First-principles data

Compound & Symmetry & System & Method & 3rd-order/2nd-order force ratio in percent for thermal displacements with classical statistics & Percent of heat-carrying phonon scattering due to four-phonon processes & Percentage of lattice thermal conductivity from wave-like tunnelling \\
\hline
NiSeO2 & No. 1 & at 600 kelvin & r2SCAN+U & 26 & 19 & 17 \\
Sc3CrO6 & No. 148 & at 600 kelvin & r2SCAN+U & 19 & 5 & 12 \\
ZnScAlO4 & Imma & at 600 K & DFT (r2SCAN) & 20 & 8 & 11 \\
Tl2Pt2O7 & No. 227 & at 600 kelvin & DFT (r2SCAN) & 17 & 11 & 9 \\
CrSiSe3 & No. 148 & at 600 kelvin & r2SCAN+rVV10 & 22 & 7 & 2 \\
Sr3In2Ge3O12 & Ia-3d & at 600 K & DFT (r2SCAN) & 22 & 7 & 31 \\
SrV3O7 & No. 62 & at 600 kelvin & r2SCAN+U & 23 & 19 & 30 \\
Dy2Cu(SO4)2(TeO3)2 & No. 2 & at 600 kelvin & DFT (r2SCAN) & 19 & 24 & 32 \\